Calculated properties

DFT (r2SCAN) run on tetragonal BaNiPtIn2 (P4/nmm) finished: energy above hull = 99 meV/atom, cohesive energy = 3.96 eV/atom, states at Fermi level = 0.58 per eV per atom, unenhanced Sommerfeld coefficient = 6.85 mJ/(mol K²), density = 8.79 g/cm³, formation energy with spin-orbit coupling = -0.511 eV/atom
DFT (r2SCAN) run on Ca2Cu3AuAs4 (P-4m2) finished: energy above hull = 55 meV/atom, cohesive energy = 3.61 eV/atom, states at Fermi level = 0.32 per eV per atom, unenhanced Sommerfeld coefficient = 7.5 mJ/(mol K²), density = 6.91 g/cm³, formation energy with spin-orbit coupling = -0.541 eV/atom
r2SCAN+rVV10 run on monoclinic Ba2CaIn2Bi4 (C2/m) finished: energy above hull = 0.0 meV/atom, cohesive energy = 3.25 eV/atom, states at Fermi level = 0.20 per eV per atom, unenhanced Sommerfeld coefficient = 4.32 mJ/(mol K²), density = 7.33 g/cm³, formation energy with spin-orbit coupling = -0.778 eV/atom
DFT (r2SCAN) run on ScMn6Ge6 (P6/mmm) finished: energy above hull = 3 meV/atom, cohesive energy = 3.88 eV/atom, states at Fermi level = 0.23 per eV per atom, unenhanced Sommerfeld coefficient = 7.2 mJ/(mol K²), density = 7.32 g/cm³
r2SCAN+rVV10 run on In2Se (Cmcm) finished: energy above hull = 35 meV/atom, cohesive energy = 3.07 eV/atom, states at Fermi level = 0.21 per eV per atom, unenhanced Sommerfeld coefficient = 1.50 mJ/(mol K²), density = 6.52 g/cm³ [expt.: In2Se (phase not stated): density = 6.17 g/cm³]
DFT (r2SCAN) run on BaNiCuGe2 (I-4m2) finished: energy above hull = 62 meV/atom, cohesive energy = 4.06 eV/atom, states at Fermi level = 0.56 per eV per atom, unenhanced Sommerfeld coefficient = 6.65 mJ/(mol K²), density = 6.52 g/cm³
DFT (r2SCAN) run on cubic MgTaFe4 (F-43m) finished: energy above hull = 68 meV/atom, cohesive energy = 4.70 eV/atom, states at Fermi level = 0.39 per eV per atom, unenhanced Sommerfeld coefficient = 5.52 mJ/(mol K²), density = 8.91 g/cm³, formation energy with spin-orbit coupling = 0.024 eV/atom
r2SCAN+U run on Sr3LaMn4O12 (Pmm2) finished: energy above hull = 10 meV/atom, states at Fermi level = 0.10 per eV per atom, unenhanced Sommerfeld coefficient = 4.6 mJ/(mol K²), density = 6.00 g/cm³
DFT (r2SCAN) run on cubic ScMgAuIn (F-43m) finished: energy above hull = 46 meV/atom, cohesive energy = 3.46 eV/atom, states at Fermi level = 0.31 per eV per atom, unenhanced Sommerfeld coefficient = 2.96 mJ/(mol K²), density = 7.94 g/cm³, formation energy with spin-orbit coupling = -0.581 eV/atom
r2SCAN+rVV10 run on monoclinic ordered Ba3PBr0.5Cl1.5 (C2/m) finished: energy above hull = 20 meV/atom, cohesive energy = 4.18 eV/atom, states at Fermi level = 0.34 per eV per atom, unenhanced Sommerfeld coefficient = 4.86 mJ/(mol K²), density = 4.40 g/cm³
r2SCAN+rVV10 run on orthorhombic Pd2VTe6 (Pnnm) finished: energy above hull = 80 meV/atom, cohesive energy = 3.54 eV/atom, states at Fermi level = 0.41 per eV per atom, unenhanced Sommerfeld coefficient = 8.73 mJ/(mol K²), density = 7.60 g/cm³, formation energy with spin-orbit coupling = -0.332 eV/atom
DFT (r2SCAN) run on orthorhombic La3Au2Zn9 (Immm) finished: energy above hull = 48 meV/atom, cohesive energy = 2.72 eV/atom, states at Fermi level = 0.56 per eV per atom, unenhanced Sommerfeld coefficient = 18.6 mJ/(mol K²), density = 8.52 g/cm³, formation energy with spin-orbit coupling = -0.452 eV/atom